Ga1 La2 Ni4 Sn3 (P4̄m2, No. 115) was studied in r2SCAN meta-GGA, where its 400–700 nm absorption cross section per volume of a sphere in water in the small-particle limit equals 21 μm²/μm³ and its 700–1350 nm absorption cross section per volume of a sphere in water in the small-particle limit equals 7.8 μm²/μm³.
Al1 Au1 N2 Ti4 (P6̄m2, No. 187) was studied in r2SCAN meta-GGA, where its 400–700 nm absorption cross section per volume of a sphere in water in the small-particle limit equals 15 μm²/μm³ and its 700–1350 nm absorption cross section per volume of a sphere in water in the small-particle limit equals 4.5 μm²/μm³.
Cu2 In1 S4 Zn1 (I4̄2m, No. 121) was studied in r2SCAN meta-GGA, where its 400–700 nm absorption cross section per volume of a sphere in water in the small-particle limit equals 3.1 μm²/μm³ and its 700–1350 nm absorption cross section per volume of a sphere in water in the small-particle limit equals 19 μm²/μm³.
Within r2SCAN meta-GGA, Al1 Mg4 Sn3 Sr2 (P4̄m2, No. 115) is found to have a 400–700 nm absorption cross section per volume of a sphere in water in the small-particle limit of 10 μm²/μm³ and a 700–1350 nm absorption cross section per volume of a sphere in water in the small-particle limit of 7.6 μm²/μm³.
Within r2SCAN meta-GGA, BaYMg4 (F-43m) is found to have a 400–700 nm absorption cross section per volume of a sphere in water in the small-particle limit of 23 μm²/μm³ and a 700–1350 nm absorption cross section per volume of a sphere in water in the small-particle limit of 5.5 μm²/μm³.
Within r2SCAN meta-GGA, Ta2RhPd (I4/mmm) is found to have a 400–700 nm absorption cross section per volume of a sphere in water in the small-particle limit of 14 μm²/μm³ and a 700–1350 nm absorption cross section per volume of a sphere in water in the small-particle limit of 4.5 μm²/μm³.
Within r2SCAN meta-GGA, Sc5Rh4Cu (P4/mmm) is found to have a 400–700 nm absorption cross section per volume of a sphere in water in the small-particle limit of 24 μm²/μm³ and a 700–1350 nm absorption cross section per volume of a sphere in water in the small-particle limit of 5.3 μm²/μm³.
Hf1 N2 Ti3 (P3̄m1, No. 164) was studied in r2SCAN meta-GGA, where its 400–700 nm absorption cross section per volume of a sphere in water in the small-particle limit equals 16 μm²/μm³ and its 700–1350 nm absorption cross section per volume of a sphere in water in the small-particle limit equals 6.0 μm²/μm³.
Cr1 Mn5 Ti4 (P4/mmm, No. 123) was studied in r2SCAN meta-GGA, where its 400–700 nm absorption cross section per volume of a sphere in water in the small-particle limit equals 13 μm²/μm³ and its 700–1350 nm absorption cross section per volume of a sphere in water in the small-particle limit equals 6.4 μm²/μm³.
Within r2SCAN meta-GGA, Au1 Ga4 Y2 Zn3 (P4̄m2, No. 115) is found to have a 400–700 nm absorption cross section per volume of a sphere in water in the small-particle limit of 14 μm²/μm³ and a 700–1350 nm absorption cross section per volume of a sphere in water in the small-particle limit of 5.0 μm²/μm³.
Within r2SCAN meta-GGA, Al3 Mg3 Sc2 (Pm, No. 6) is found to have a 400–700 nm absorption cross section per volume of a sphere in water in the small-particle limit of 15 μm²/μm³ and a 700–1350 nm absorption cross section per volume of a sphere in water in the small-particle limit of 4.7 μm²/μm³.
Au2 Mg5 (Ibam, No. 72) was studied in r2SCAN meta-GGA, where its 400–700 nm absorption cross section per volume of a sphere in water in the small-particle limit equals 13 μm²/μm³ and its 700–1350 nm absorption cross section per volume of a sphere in water in the small-particle limit equals 3.2 μm²/μm³.
Mg4 Pt2 Rh1 (R3̄m, No. 166) was studied in r2SCAN meta-GGA, where its 400–700 nm absorption cross section per volume of a sphere in water in the small-particle limit equals 23 μm²/μm³ and its 700–1350 nm absorption cross section per volume of a sphere in water in the small-particle limit equals 4.8 μm²/μm³.
Al1 Fe1 Hf1 (Imma, No. 74) was studied in r2SCAN meta-GGA, where its 400–700 nm absorption cross section per volume of a sphere in water in the small-particle limit equals 16 μm²/μm³ and its 700–1350 nm absorption cross section per volume of a sphere in water in the small-particle limit equals 5.2 μm²/μm³.
BaAg2SnGe (I4mm) was studied in r2SCAN meta-GGA, where its 400–700 nm absorption cross section per volume of a sphere in water in the small-particle limit equals 19 μm²/μm³ and its 700–1350 nm absorption cross section per volume of a sphere in water in the small-particle limit equals 11 μm²/μm³.
Y2Ru3Ir (P63/mmc) was studied in r2SCAN meta-GGA, where its 400–700 nm absorption cross section per volume of a sphere in water in the small-particle limit equals 11 μm²/μm³ and its 700–1350 nm absorption cross section per volume of a sphere in water in the small-particle limit equals 3.1 μm²/μm³.
Sr3RhCu (P21/m) was studied in r2SCAN meta-GGA, where its 400–700 nm absorption cross section per volume of a sphere in water in the small-particle limit equals 26 μm²/μm³ and its 700–1350 nm absorption cross section per volume of a sphere in water in the small-particle limit equals 8.2 μm²/μm³.
BaNi5Ge2 (Immm) was studied in r2SCAN meta-GGA, where its 400–700 nm absorption cross section per volume of a sphere in water in the small-particle limit equals 22 μm²/μm³ and its 700–1350 nm absorption cross section per volume of a sphere in water in the small-particle limit equals 5.0 μm²/μm³.
Within r2SCAN meta-GGA, BaRhSn (P213) is found to have a 400–700 nm absorption cross section per volume of a sphere in water in the small-particle limit of 24 μm²/μm³ and a 700–1350 nm absorption cross section per volume of a sphere in water in the small-particle limit of 6.1 μm²/μm³.
Within r2SCAN meta-GGA, C3 Lu2 Mo2 (C2/m, No. 12) is found to have a 400–700 nm absorption cross section per volume of a sphere in water in the small-particle limit of 14 μm²/μm³ and a 700–1350 nm absorption cross section per volume of a sphere in water in the small-particle limit of 5.9 μm²/μm³.
Pt3Au7 (C2/m) was studied in r2SCAN meta-GGA, where its 400–700 nm absorption cross section per volume of a sphere in water in the small-particle limit equals 19 μm²/μm³ and its 700–1350 nm absorption cross section per volume of a sphere in water in the small-particle limit equals 4.5 μm²/μm³.
Mg6 Rh5 (Immm, No. 71) was studied in r2SCAN meta-GGA, where its 400–700 nm absorption cross section per volume of a sphere in water in the small-particle limit equals 24 μm²/μm³ and its 700–1350 nm absorption cross section per volume of a sphere in water in the small-particle limit equals 6.1 μm²/μm³.
Co1 Ni7 (Fm3̄m, No. 225) was studied in r2SCAN meta-GGA, where its 400–700 nm absorption cross section per volume of a sphere in water in the small-particle limit equals 12 μm²/μm³ and its 700–1350 nm absorption cross section per volume of a sphere in water in the small-particle limit equals 3.8 μm²/μm³.
Mo5 Nb2 W5 (C2/m, No. 12) was studied in r2SCAN meta-GGA, where its 400–700 nm absorption cross section per volume of a sphere in water in the small-particle limit equals 10 μm²/μm³ and its 700–1350 nm absorption cross section per volume of a sphere in water in the small-particle limit equals 4.2 μm²/μm³.
Within r2SCAN meta-GGA, Pd6 Pt6 Sr1 (Immm, No. 71) is found to have a 400–700 nm absorption cross section per volume of a sphere in water in the small-particle limit of 16 μm²/μm³ and a 700–1350 nm absorption cross section per volume of a sphere in water in the small-particle limit of 3.2 μm²/μm³.
Sc3Hf2Zr (P21/m) was studied in r2SCAN meta-GGA, where its 400–700 nm absorption cross section per volume of a sphere in water in the small-particle limit equals 14 μm²/μm³ and its 700–1350 nm absorption cross section per volume of a sphere in water in the small-particle limit equals 5.7 μm²/μm³.
Ir5 Ni1 Rh4 (P4/mmm, No. 123) was studied in r2SCAN meta-GGA, where its 400–700 nm absorption cross section per volume of a sphere in water in the small-particle limit equals 6.7 μm²/μm³ and its 700–1350 nm absorption cross section per volume of a sphere in water in the small-particle limit equals 1.7 μm²/μm³.
Al1 Ge3 Ni4 (Cm, No. 8) was studied in r2SCAN meta-GGA, where its 400–700 nm absorption cross section per volume of a sphere in water in the small-particle limit equals 18 μm²/μm³ and its 700–1350 nm absorption cross section per volume of a sphere in water in the small-particle limit equals 6.1 μm²/μm³.
Within r2SCAN meta-GGA, Co2 Pd1 (P3̄m1, No. 164) is found to have a 400–700 nm absorption cross section per volume of a sphere in water in the small-particle limit of 13 μm²/μm³ and a 700–1350 nm absorption cross section per volume of a sphere in water in the small-particle limit of 2.5 μm²/μm³.
Within r2SCAN meta-GGA, Co1 La1 Sc3 (Pm3̄m, No. 221) is found to have a 400–700 nm absorption cross section per volume of a sphere in water in the small-particle limit of 14 μm²/μm³ and a 700–1350 nm absorption cross section per volume of a sphere in water in the small-particle limit of 7.3 μm²/μm³.
Within r2SCAN meta-GGA, ZrNi9Sb2 (P4/mmm) is found to have a 400–700 nm absorption cross section per volume of a sphere in water in the small-particle limit of 15 μm²/μm³ and a 700–1350 nm absorption cross section per volume of a sphere in water in the small-particle limit of 3.3 μm²/μm³.
Co1 Cu1 Ga1 Ti1 (F4̄3m, No. 216) was studied in r2SCAN meta-GGA, where its 400–700 nm absorption cross section per volume of a sphere in water in the small-particle limit equals 13 μm²/μm³ and its 700–1350 nm absorption cross section per volume of a sphere in water in the small-particle limit equals 5.3 μm²/μm³.